Calculated properties

## orthorhombic LaTa3O9 (Pnma), for T = 300 K
r2SCAN results
median v_g (heat carriers, highest-κ direction): 2.4 km/s

## Ir3Ge7-type trimolybdenum heptaantimonide, uniaxial [001] strain of -2%
r2SCAN results
average DOS within approximately ±0.4 eV of the Fermi level: 0.792 states/eV per atom
E_strain: 3.798 meV/atom
uniaxial stress σ (positive in tension): -2.662 GPa

## monoclinic Ba3Sr2Ca2 (C2/m)
r2SCAN results
worst-axis ρ_0λ: 430 ×10⁻¹⁶ Ω m²
spin polarization of the current: 51 %

## hexagonal Mg3ZnO4 (P-6m2)
r2SCAN results
K_0: 143 GPa

## Co3IrPt4 (Pmma)
r2SCAN results
minimum cobalt–platinum bond distance d_min: 2.64 Å
nearest-neighbour Pt–Pt distance: 2.65 Å
minimum cobalt–iridium bond distance d_min: 2.67 Å

## triclinic C22H30MgO10 (P-1)
r2SCAN+rVV10 results
enthalpy of formation: -0.47 eV per atom

## monoclinic K3NdSm2O6 (C2/m)
r2SCAN shifted to the HSE06 gap results
remark: 4f levels left out
energy at which direct absorption first reaches 1 per micrometre: 5.34 eV
calculated offset of the absorption onset above the band gap: 0.11 eV
energy at which direct absorption first reaches 10 per micrometre: 5.55 eV
linear absorption coefficient (direct transitions, 589 nm): 0.00 per μm
η_max of an ideal 0.5 μm thick solar cell (direct transitions only): 0.0 %

## amorphous O-Zr-Al (18.2 at.% Zr and 18.2 at.% Al, balance O), Cu_i, average over defect sites, E_F − E_VBM = 0 eV, fcc Cu reference
r2SCAN results
remark: the same calculation in HSE06 failed its lab check; a learned potential made the glass
defect formation energy (q = +3): -2.05 eV
defect formation energy (q = +2): -1.90 eV
defect formation energy (q = +1): -0.53 eV
defect formation energy (q = 0): 3.16 eV
defect formation energy (q = -1): 6.39 eV

## Ti6C2O (P42/mnm), (001) surface, 18.3 Å film
PBEsol results
WF: 3.27 eV

## orthorhombic Mn2CoSn (Imm2)
r2SCAN results
root-mean-square displacement of tin atoms along a at 298 K: 0.075 Å
rms displacement of Sn along the b axis at 298 K: 0.075 Å
298 K rms displacement ⟨u_c²⟩^(1/2) of tin atoms: 0.088 Å

## monoclinic Cu2CdSiSe3S (Cm), electron trapped by its own lattice distortion
r2SCAN results
remark: no self-trapped carrier was found
self-trapping energy E_ST: 0.00 eV

## orthorhombic PdTi6N4 (Cmcm)
r2SCAN results
imaginary part of the dielectric constant due to interband transitions at 0.5 eV: 105
imaginary part of the dielectric constant due to interband transitions at 0.75 eV: 57
imaginary part of the dielectric constant due to interband transitions at 1 eV: 36
imaginary part of the dielectric constant due to interband transitions at 1.25 eV: 30
imaginary part of the dielectric constant due to interband transitions at 1.5 eV: 25
imaginary part of the dielectric constant due to interband transitions at 2 eV: 17

## monoclinic YAg3Sc2Te6 (C2/m)
r2SCAN+rVV10 results
electron DOS effective mass: 1.4 m0
CB effective density of states at 300 K: 4.3e+19 cm⁻³
ΔE to next CB: 0.24 eV
effective mass (holes): 0.28 m0
hole DOS effective mass: 0.50 m0
N_v at 300 K: 9e+18 cm⁻³

## tetragonal LiPd4HgP (P4/mmm)
r2SCAN results
CIELAB lightness: 80
CIELAB a* (+ red, − green): 1
b* value: 7
chroma C*: 7

## C17H16AgClN2 (P-1)
r2SCAN+rVV10 results
effective mass of holes at an angle of 4° to [1−10]: 15 m0

## tetragonal Ta5Nb4Pd (P4/mmm)
r2SCAN results
unscreened free-carrier plasma energy ħω_p: 5.83 eV
minimum Drude plasma frequency over polarization directions: 4.49 eV
lowest bulk plasmon energy: 13.66 eV
LSPR quality factor −ε′/ε″ (λ = 633 nm): 0.41
opaque-surface solar absorptance α_sol: 32 %
VLT (10 nm film): 26 %